{"compound": "Ba4Bi2O", "space_group": "P21/m, #11", "method": "r2SCAN+rVV10", "elastic constant C46 [GPa]": -2.5}
{"compound": "Ge4Pd7Y3", "space_group": "C2/m, #12", "method": "r2SCAN", "elastic constant C46 [GPa]": 0.4}
{"compound": "CsHIF7", "space_group": "P-1", "method": "r2SCAN", "elastic constant C11 [GPa]": 18.4, "elastic constant C12 [GPa]": 9.3, "elastic constant C13 [GPa]": 11.6, "elastic constant C22 [GPa]": 24.8, "elastic constant C23 [GPa]": 8.5, "elastic constant C33 [GPa]": 24.6}
{"compound": "Al2O6Sb", "space_group": "P42/mnm, #136", "method": "r2SCAN", "elastic constant C11 [GPa]": 300, "elastic constant C12 [GPa]": 204, "elastic constant C13 [GPa]": 125, "elastic constant C33 [GPa]": 485, "elastic constant C44 [GPa]": 109, "elastic constant C66 [GPa]": 192}
{"compound": "Mg5Rh6V", "space_group": "Cmmm, #65", "method": "r2SCAN", "elastic constant C11 [GPa]": 243, "elastic constant C12 [GPa]": 87.5, "elastic constant C13 [GPa]": 100, "elastic constant C22 [GPa]": 242, "elastic constant C23 [GPa]": 97.3, "elastic constant C33 [GPa]": 218}
{"compound": "Al3Co", "space_group": "C2/m, #12", "method": "r2SCAN", "elastic constant C46 [GPa]": -11.8}
{"compound": "MnRh5B2", "space_group": "Immm", "method": "r2SCAN", "elastic constant C44 [GPa]": 110, "elastic constant C55 [GPa]": 117, "elastic constant C66 [GPa]": 62.0}
{"compound": "CsRbTiS3", "space_group": "C2/m", "method": "r2SCAN+rVV10", "elastic constant C44 [GPa]": 5.2, "elastic constant C55 [GPa]": 13.1, "elastic constant C66 [GPa]": 3.9, "elastic constant C15 [GPa]": 6.2, "elastic constant C25 [GPa]": -0.1, "elastic constant C35 [GPa]": -1.5}
{"compound": "RuSi2V5", "space_group": "P-4m2, #115", "method": "r2SCAN", "elastic constant C11 [GPa]": 419, "elastic constant C12 [GPa]": 137, "elastic constant C13 [GPa]": 121, "elastic constant C33 [GPa]": 474, "elastic constant C44 [GPa]": 128, "elastic constant C66 [GPa]": 134}
{"compound": "HfInScZr", "space_group": "P4/nmm, #129", "method": "r2SCAN", "elastic constant C11 [GPa]": 132, "elastic constant C12 [GPa]": 78.1, "elastic constant C13 [GPa]": 61.8, "elastic constant C33 [GPa]": 125, "elastic constant C44 [GPa]": 51.8, "elastic constant C66 [GPa]": 74.5}
{"compound": "NdPdTl", "space_group": "P-62m, #189", "method": "r2SCAN", "elastic constant C11 [GPa]": 122, "elastic constant C12 [GPa]": 70.3, "elastic constant C13 [GPa]": 72.5, "elastic constant C33 [GPa]": 101, "elastic constant C44 [GPa]": 37.1}
{"compound": "zinc aluminum sulfide", "space_group": "P-42m, #111", "method": "r2SCAN", "elastic constant C11 [GPa]": 89.0, "elastic constant C12 [GPa]": 54.4, "elastic constant C13 [GPa]": 41.2, "elastic constant C33 [GPa]": 83.7, "elastic constant C44 [GPa]": 44.3, "elastic constant C66 [GPa]": 58.4}
{"compound": "Au2MgPt", "space_group": "P4/mmm, #123", "method": "r2SCAN", "elastic constant C11 [GPa]": 214, "elastic constant C12 [GPa]": 114, "elastic constant C13 [GPa]": 133, "elastic constant C33 [GPa]": 214, "elastic constant C44 [GPa]": 82.3, "elastic constant C66 [GPa]": 45.1}
{"compound": "CaSe4Y2", "space_group": "P2/m, #10", "method": "r2SCAN+rVV10", "elastic constant C46 [GPa]": 6.6}
{"compound": "Tl2(C2H2O4)(C2O4)", "space_group": "P21/c", "method": "r2SCAN+rVV10", "elastic constant C44 [GPa]": 13.1, "elastic constant C55 [GPa]": 8.6, "elastic constant C66 [GPa]": 8.3, "elastic constant C15 [GPa]": -1.2, "elastic constant C25 [GPa]": -1.0, "elastic constant C35 [GPa]": 0.0}
{"compound": "Al2La4O9", "space_group": "P21/c, #14", "method": "r2SCAN", "elastic constant C44 [GPa]": 59.6, "elastic constant C55 [GPa]": 52.2, "elastic constant C66 [GPa]": 62.9, "elastic constant C15 [GPa]": 3.6, "elastic constant C25 [GPa]": -1.4, "elastic constant C35 [GPa]": 1.6}
{"compound": "PtSr3Zn", "space_group": "P21/m, #11", "method": "r2SCAN", "elastic constant C11 [GPa]": 48.5, "elastic constant C12 [GPa]": 16.2, "elastic constant C13 [GPa]": 11.1, "elastic constant C22 [GPa]": 45.0, "elastic constant C23 [GPa]": 20.5, "elastic constant C33 [GPa]": 32.2}
{"compound": "Li2In2Te3Se", "space_group": "C2", "method": "r2SCAN+rVV10", "elastic constant C11 [GPa]": 50.4, "elastic constant C12 [GPa]": 24.8, "elastic constant C13 [GPa]": 18.4, "elastic constant C22 [GPa]": 39.5, "elastic constant C23 [GPa]": 23.5, "elastic constant C33 [GPa]": 44.6}
{"compound": "Cl2FOP", "space_group": "P21/c, #14", "method": "r2SCAN+rVV10", "elastic constant C44 [GPa]": 9.5, "elastic constant C55 [GPa]": 4.8, "elastic constant C66 [GPa]": 6.5, "elastic constant C15 [GPa]": -0.9, "elastic constant C25 [GPa]": -1.1, "elastic constant C35 [GPa]": 0.9}
{"compound": "CoMnS3", "space_group": "P-1, #2", "method": "r2SCAN", "elastic constant C11 [GPa]": 147, "elastic constant C12 [GPa]": 44.6, "elastic constant C13 [GPa]": 33.2, "elastic constant C22 [GPa]": 148, "elastic constant C23 [GPa]": 36.1, "elastic constant C33 [GPa]": 94.4}
{"compound": "As3SbSi2Zn2", "space_group": "C2, #5", "method": "r2SCAN", "elastic constant C11 [GPa]": 130, "elastic constant C12 [GPa]": 50.0, "elastic constant C13 [GPa]": 33.5, "elastic constant C22 [GPa]": 112, "elastic constant C23 [GPa]": 49.6, "elastic constant C33 [GPa]": 128}
{"compound": "orthorhombic strontium zirconium oxide", "space_group": "Pnma, #62", "method": "r2SCAN", "elastic constant C11 [GPa]": 273, "elastic constant C12 [GPa]": 90.3, "elastic constant C13 [GPa]": 113, "elastic constant C22 [GPa]": 287, "elastic constant C23 [GPa]": 101, "elastic constant C33 [GPa]": 270}
{"compound": "Co5IrNi4", "space_group": "P1, #1", "method": "r2SCAN", "elastic constant C44 [GPa]": 108, "elastic constant C55 [GPa]": 98.5, "elastic constant C66 [GPa]": 76.1, "elastic constant C14 [GPa]": 16.7, "elastic constant C15 [GPa]": -9.6, "elastic constant C16 [GPa]": 2.8}
{"compound": "Nb3Se8W", "space_group": "Cm, #8", "method": "r2SCAN+rVV10", "elastic constant C11 [GPa]": 45.7, "elastic constant C12 [GPa]": 12.0, "elastic constant C13 [GPa]": 14.2, "elastic constant C22 [GPa]": 168, "elastic constant C23 [GPa]": 45.1, "elastic constant C33 [GPa]": 157}
{"compound": "C2H3N", "space_group": "Cmc21", "method": "r2SCAN+rVV10", "elastic constant C11 [GPa]": 22.0, "elastic constant C12 [GPa]": 4.3, "elastic constant C13 [GPa]": 7.5, "elastic constant C22 [GPa]": 25.6, "elastic constant C23 [GPa]": 10.8, "elastic constant C33 [GPa]": 20.4}
{"compound": "CoNiPtV", "space_group": "Pmmm, #47", "method": "r2SCAN", "elastic constant C44 [GPa]": 148, "elastic constant C55 [GPa]": 160, "elastic constant C66 [GPa]": 165}
{"compound": "HoPdAs", "space_group": "Pnma", "method": "r2SCAN", "elastic constant C11 [GPa]": 168, "elastic constant C12 [GPa]": 82.8, "elastic constant C13 [GPa]": 68.7, "elastic constant C22 [GPa]": 198, "elastic constant C23 [GPa]": 101, "elastic constant C33 [GPa]": 209}
{"compound": "In2MgPt", "space_group": "Cmcm, #63", "method": "r2SCAN", "elastic constant C11 [GPa]": 91.6, "elastic constant C12 [GPa]": 76.4, "elastic constant C13 [GPa]": 86.4, "elastic constant C22 [GPa]": 126, "elastic constant C23 [GPa]": 72.6, "elastic constant C33 [GPa]": 115}
{"compound": "Mo5Sc", "space_group": "Cmmm, #65", "method": "r2SCAN", "elastic constant C44 [GPa]": 74.1, "elastic constant C55 [GPa]": 143, "elastic constant C66 [GPa]": 83.1}
{"compound": "MgCu2P2", "space_group": "P-3m1", "method": "r2SCAN", "elastic constant C11 [GPa]": 133, "elastic constant C12 [GPa]": 78.5, "elastic constant C13 [GPa]": 72.9, "elastic constant C33 [GPa]": 133, "elastic constant C44 [GPa]": 35.9, "elastic constant C14 [GPa]": 13.5}
{"compound": "rubidium vanadyl phosphate", "space_group": "P212121, #19", "method": "r2SCAN+U", "elastic constant C44 [GPa]": 24.5, "elastic constant C55 [GPa]": 20.8, "elastic constant C66 [GPa]": 21.1}
{"compound": "C3H10ClN3S", "space_group": "P-1, #2", "method": "r2SCAN+rVV10", "elastic constant C45 [GPa]": -1.0, "elastic constant C46 [GPa]": -0.5, "elastic constant C56 [GPa]": 0.7}